O8RaRh4 (R-3m, no. 166)
functional: HSE06
calculated band gap including spin-orbit coupling: 0.00 eV

O-terminated diamond(100) covered by ScH2
functional: r2SCAN with HSE06 band edges
remark: this method failed its lab check
electron injection barrier: 3.80 eV
hole injection barrier: 1.49 eV

brookite titanium(IV) oxide
functional: GFN1-xTB (tight binding)
remark: doubtful
electron band mass: 2.80 mₑ
experiment: TiO2 (anatase, I41/amd): electron mass = 1 m_e (single crystal)

CoGa5Ir6 (Immm, no. 71)
functional: r2SCAN
density of states at the Fermi level with spin-orbit coupling: 0.15 per eV per atom

Ni6V7 (R-3m, no. 166)
functional: r2SCAN
enthalpy of formation: -0.17 eV atom⁻¹

BaIrP (P213, no. 198)
functional: r2SCAN + spin-orbit coupling
remark: The undoped crystal's own electrons and holes change the coefficient by 10 μV/K or more up to 10²¹ per cm³ at 300 K, up to 10²¹ at 600 K and up to 10²¹ at 900 K, and the second set's often at heavier doping and lower temperature too. Those values, of which some even have their sign reversed, hang on the overlap, and on giving electrons and holes the same relaxation time. r2SCAN can close a real gap. HSE06 gives these bands no gap
thermoelectric power of the undoped crystal at 300 K: -1 uV/K
thermoelectric power of the undoped crystal at 600 K: 1 uV/K
thermoelectric power of the undoped crystal at 900 K: 3 uV/K

Ru6SnTa5 (P2/m, no. 10)
functional: r2SCAN
volume-normalised absorption cross-section of a small spherical particle in water over 400–700 nm: 7.7 μm²/μm³
volume-normalised absorption cross-section of a small spherical particle in water over 700–1350 nm: 3.1 μm²/μm³

BaPtSi3 (I4mm, no. 107), -4.5% biaxial strain in the (001) plane, other dimensions held
functional: WC
near-Fermi-level density of states (DOS, window half-width ≈ 0.2 eV): 0.283 states/eV per atom
E_strain: 64.84 meV atom⁻¹
average in-plane normal stress (+ tensile, − compressive): -13.18 GPa

Ba5LaPt4 (C2/m, no. 12)
functional: r2SCAN
elastic constant C46: -1.5 GPa

BiHg3Li4 (I4/mmm, no. 139)
functional: r2SCAN
perceptual lightness L*: 89
a* coordinate in CIELAB color space: -1
b* (CIELAB color): 1
CIELAB chroma C*: 1

BaKPb4 (F-43m, no. 216)
functional: r2SCAN
density of states at the Fermi level with spin-orbit coupling: 0.59 per eV per atom

Au2O10Se3 (Cmc21, no. 36), Cd substituting for Au, in equilibrium with the phases into which the crystal would decompose
functional: r2SCAN+rVV10 with HSE06 band edges
remark: further charges may be stable
defect formation energy of the 0 charge state for EF at the valence band edge: 2.04 eV
defect formation energy of the -1 charge state for EF at the valence band edge: 3.25 eV

Eu3CmV4O16 (C222, no. 21)
functional: r2SCAN
E_hull: 0.0 meV atom⁻¹
atomisation energy per atom: 6.13 eV atom⁻¹
D_calc: 5.75 g/cm³
total magnetization: 25 μB per formula unit
formation energy with SOC: -3.036 eV atom⁻¹

Cl6HPdRb (P-1, no. 2)
functional: r2SCAN+rVV10
electron effective mass at 6° from the c axis: 0.98 mₑ
me* (18° from a*): 2.4 mₑ
electron effective mass along an axis tilted 14 degrees from [1−10]: 6.6 mₑ

FrAuI3 (I4/mmm)
functional: r2SCAN+rVV10
principal EFG component Vzz at the Fr site: 0.48 ×10²¹ V/m²
η of the EFG at Fr: 0.00

GeHgO5Sn (C2/c, no. 15)
functional: r2SCAN shifted to the HSE06 gap
principal index of refraction at λ = 589 nm with vibration direction 26° from c: 1.95
refractive index for 589 nm light polarised at an angle of 52° to the a-axis: 1.99
refractive index along the b axis at 589 nm: 2.08